Compound; Space group; Theory; Result
orthorhombic ordered Hf₀.₅Zr₀.₅Fe₅; No. 47; DFT-r2SCAN; "energy above the hull (EAH) 101 meV/atom; atomisation energy per atom 4.91 eV/atom; density of states at the Fermi level 0.48 per eV per atom; Sommerfeld parameter γ from the bare DOS at E_F 6.78 mJ/(mol K²); ρ_calc 8.32 g/cc; SOC-corrected formation energy -0.022 eV/atom"
cubic LaNi₄In; No. 216; DFT-r2SCAN; "energy above the hull (EAH) 45 meV/atom; atomisation energy per atom 4.42 eV/atom; density of states at the Fermi level 0.51 per eV per atom; Sommerfeld parameter γ from the bare DOS at E_F 7.20 mJ/(mol K²); ρ_calc 8.92 g/cc"